First-principles data

Q: What does r²SCAN give for Mg₃Al₁₃O₂ (space group P3̄m1)?
A: The volume of the unit cell (Z = 1) is 268.0 Å³.

Task: estimate the PET-OMat-S (machine-learned potential) result for Co2Ni3Si10 (space group I4/mmm).
Answer: volume of the unit cell (Z = 2) 390.9 Å³

Q: What does r2SCAN+rVV10 give for Sc₂S₃ (scandium sesquisulfide) (space group R3̄c)?
A: The volume of the unit cell (hexagonal axes, Z = 6) is 629.7 Å³.

Q: What does vdW-DF-cx give for zinc-blende AlP (space group F-43m)?
A: The volume of the unit cell (8 atoms) is 167.3 Å³.

Task: estimate the PBE+D3 result for 1T-SnSSe.
Answer: volume of the unit cell 74.56 Å³ and number of formula units Z 1

Task: estimate the PBE+U result for VAl₃O₆ (space group Pc).
Answer: volume of the unit cell 185.2 Å³ and number of formula units Z 2

Q: What does r2SCAN+U give for Rb2NaMoF6 (space group P4/mmm)?
A: The volume of the unit cell is 161.4 Å³ and the number of atoms in the cell is 10.

Q: What does r²SCAN give for Sr16Ti16O47S (space group Fmm2)?
A: The volume of the unit cell is 3894 Å³ and the number of atoms in the cell is 320.

Task: estimate the EAM (force field) result for CoAl₈ (space group I4/mmm).
Answer: volume of the unit cell 286.8 Å³ and number of formula units Z 2

Task: estimate the GGA-PBE result for Ni₃Fe (space group C2/m).
Answer: volume of the unit cell (Z = 2) 88.88 Å³ and volume per atom 11.11 Å³

Q: What does r²SCAN give for Y2Cu2SnGe (space group P3m1)?
A: The volume of the unit cell is 121.0 Å³ and the number of formula units Z is 1.

Task: estimate the GGA-PBE result for Cs2TlI3 (space group P-3m1).
Answer: volume of the unit cell 329.8 Å³, number of atoms in the cell 6 and volume per atom 54.97 Å³

Q: What does DFT-LDA give for InAlSb2 (space group Pmm2)?
A: The volume of the unit cell is 371.1 Å³, the number of atoms in the cell is 12 and the volume per atom is 30.92 Å³.

Task: estimate the r²SCAN result for Co₂GaGe₂ (space group P3̄m1).
Answer: volume of the unit cell 67.15 Å³ and number of atoms in the cell 5

Task: estimate the GGA-PBEsol result for HfZr₂SiC₄ (space group P3m1).
Answer: volume of the unit cell 116.0 Å³, number of atoms in the cell 8 and volume per atom 14.51 Å³

Task: estimate the r²SCAN result for WGa2 (space group P6222).
Answer: volume of the unit cell (9 atoms) 136.3 Å³

Task: estimate the rev-vdW-DF2 result for Ba2IrGa (space group R3m).
Answer: volume of the unit cell (hexagonal axes) 428.6 Å³ and number of formula units Z 3

Task: estimate the DFT-LDA result for Nb3VO8 (space group Cmmm) (remark: doubtful).
Answer: volume of the unit cell 264.5 Å³ and number of formula units Z 2

Q: What does r2SCAN0 give for sillenite bismuth silicon oxide?
A: The volume of the unit cell (Z = 2) is 1030 Å³.

Q: What does PET-MAD-S 1.6+D3(BJ) (machine-learned potential) give for ZrSnS₄ (space group P2/m)?
A: The volume of the unit cell (Z = 1) is 138.0 Å³.

Task: estimate the HSEsol result for CrVO4-type indium(III) phosphate.
Answer: volume of the unit cell 286.3 Å³ and number of atoms in the cell 24

Task: estimate the r²SCAN result for MnInCrS₄ (space group Imma).
Answer: volume of the unit cell 567.0 Å³ and number of formula units Z 4

Task: estimate the r2SCAN+rVV10 result for LaPdSi3 (space group I4mm).
Answer: volume of the unit cell (10 atoms) 182.4 Å³

Task: estimate the r2SCAN+U result for Cs₂Co₂O₅ (space group R3̄m).
Answer: volume of the unit cell (hexagonal axes) 634.0 Å³ and number of atoms in the cell 27